First-principles data

ZrTiZnN [Cmcm] by r2SCAN+DMFT at 600 K with a fixed double counting => magnetic-ion contribution to the states at the poorer edge of the DMFT gap (0 if there is no gap or a wide band sets it) 0.00 %
Fe$_{11}$O$_{12}$ [No. 2], double counting: fixed, bands: pbesol, kelvin: 600 by PBEsol+DMFT at 600 K with a fixed double counting => magnetic-ion contribution to the states at the poorer edge of the DMFT gap (0 if there is no gap or a wide band sets it) 0.00 %
Ti$_{2}$VPd [No. 123] by r2SCAN+DMFT at 600 K with a fixed double counting => magnetic-ion contribution to the states at the poorer edge of the DMFT gap (0 if there is no gap or a wide band sets it) 0.00 %
Ti$_{3}$V$_{2}$Mn$_{3}$ [No. 160], j: 0.45, double counting: fixed, bands: r2scan, kelvin: 600 by r2SCAN+DMFT at 600 K with J = 0.45 eV and a fixed double counting => magnetic-ion contribution to the states at the poorer edge of the DMFT gap (0 if there is no gap or a wide band sets it) 0.00 %
Fe$_{3}$Al [No. 225] by r2SCAN+DMFT at 600 K with a fixed double counting => magnetic-ion contribution to the states at the poorer edge of the DMFT gap (0 if there is no gap or a wide band sets it) 0.00 %
Ba$_{2}$NbMoO$_{6}$ [No. 141], j: 0.1, double counting: following, bands: pbesol, kelvin: 600 by PBEsol+DMFT at 600 K with J = 0.1 eV => magnetic-ion contribution to the states at the poorer edge of the DMFT gap (0 if there is no gap or a wide band sets it) 0.00 %
YMnB [P4/nmm] by PBEsol+DMFT at 600 K with a fixed double counting => magnetic-ion contribution to the states at the poorer edge of the DMFT gap (0 if there is no gap or a wide band sets it) 0.00 %, DMFT lasting moment m averaged over the Mn sites 1.16 μ_B
Sr3Fe2O7 [I4/mmm] by r2SCAN+DMFT at 600 K => magnetic-ion contribution to the states at the poorer edge of the DMFT gap (0 if there is no gap or a wide band sets it) 0.00 %